First-principles data

## Li2Sn2S3 (C2/m, monoclinic)
r²SCAN+rVV10 results
unit cell volume (28 atoms): 682.1 Å³
volume per atom: 24.36 Å³

## ZrTiTa3Si4 (P21, monoclinic)
GGA-PBEsol results
unit cell volume: 285.0 Å³
number of atoms in the cell: 18
volume per atom: 15.83 Å³

## CsLuZnSe3 (Cmcm, orthorhombic)
r²SCAN+rVV10 results
unit cell volume: 689.3 Å³
number of atoms in the cell: 24
volume per atom: 28.72 Å³

## Ba2Cu3O4Br2 (I4/mmm)
GGA-PBE results
unit cell volume: 471.0 Å³
number of atoms in the cell: 22

## Al2GaNP2 (P3m1)
GGA-PBE results
unit cell volume: 106.1 Å³
number of atoms in the cell: 6

## La3AlTiS7 (P63, hexagonal)
r²SCAN results
unit cell volume: 557.3 Å³
number of atoms in the cell: 24

## blue gold (AuIn2)
GGA-PBEsol results
unit cell volume: 278.9 Å³
number of atoms in the cell: 12
volume per atom: 23.24 Å³

## Pd2NiAu (R-3m, rhombohedral)
r²SCAN results
unit cell volume (hexagonal axes, Z = 3): 177.6 Å³
volume per atom: 14.80 Å³

## CaLaInAl (F-43m, cubic)
r²SCAN results
unit cell volume: 453.1 Å³
number of atoms in the cell: 16

## chlorine trifluoride (Cmc21, orthorhombic)
LDA results
unit cell volume: 206.0 Å³
number of formula units Z: 4

## fluorine (C2/m, monoclinic)
PBEsol+D3(BJ) results
unit cell volume: 56.84 Å³
number of atoms in the cell: 4

## lithium manganese oxide (P213, cubic)
r²SCAN+U results
unit cell volume (56 atoms): 558.3 Å³

## Ge3Sn2S5Se5 (P3m1, trigonal)
r²SCAN+rVV10 results
unit cell volume: 340.4 Å³
number of formula units Z: 1

## rhombohedral antimony triiodide
HSEsol results
unit cell volume (hexagonal axes, 24 atoms): 1000 Å³

## Fe2MnPdNi4 (P4/mmm, tetragonal)
GGA-PBEsol results
unit cell volume: 91.11 Å³
number of atoms in the cell: 8

## ceria (CeO2)
GGA-PBE results
unit cell volume (Z = 4): 164.3 Å³
volume per atom: 13.70 Å³

## ZnSn2O5 (Cmcm)
MACE-MPA-0 (machine-learned potential) results
unit cell volume: 433.2 Å³
number of formula units Z: 4

## calcium disulfide (Cmcm, orthorhombic)
GGA-PBEsol results
unit cell volume: 280.2 Å³
number of atoms in the cell: 12

## TlIn3SbBi3 (Amm2, orthorhombic)
r²SCAN results
unit cell volume (Z = 2): 496.4 Å³
volume per atom: 31.03 Å³

## SrPdS2O (Cmcm)
GGA-PBEsol results
unit cell volume: 361.4 Å³
number of atoms in the cell: 20
volume per atom: 18.07 Å³

## BeCl2 (P3121)
GGA-PBEsol results
unit cell volume (9 atoms): 184.5 Å³

## In2GaAl3P6 (P31m, trigonal)
r²SCAN-L results
unit cell volume: 263.9 Å³
number of atoms in the cell: 12

## B31 rhodium germanide
PET-MAD (a learned potential that was trained on r²SCAN), at its own relaxed structure and not DFT's results
unit cell volume: 122.2 Å³
number of atoms in the cell: 8

## Zr3Be4Bi2 (P-3m1, trigonal)
r²SCAN+rVV10 results
unit cell volume: 165.3 Å³
number of atoms in the cell: 9

## Lu3MgCo2 (P4/mmm, tetragonal)
r²SCAN results
unit cell volume: 124.0 Å³
number of atoms in the cell: 6

## Cs2ReBr2Cl4 (I4/mmm)
r²SCAN+rVV10 results
unit cell volume (18 atoms): 552.6 Å³

## HgGeS3 (P-1, triclinic)
r²SCAN+rVV10 results
unit cell volume: 238.0 Å³
number of atoms in the cell: 10

## BaSnTeO6 (P312, trigonal)
GGA-PBE results
unit cell volume (9 atoms): 147.8 Å³

## In3As2Sb (Imm2)
GGA-PBEsol results
unit cell volume: 363.1 Å³
number of atoms in the cell: 12

## α-chromium
GGA-PBE results
remark: doubtful
unit cell volume (2 atoms): 23.05 Å³

## titanium monosulfide (P-62m, hexagonal)
GGA-PBEsol results
unit cell volume (Z = 3): 97.65 Å³

## Ge2SeS (Pmc21, orthorhombic)
HSEsol results
unit cell volume: 170.6 Å³
number of formula units Z: 2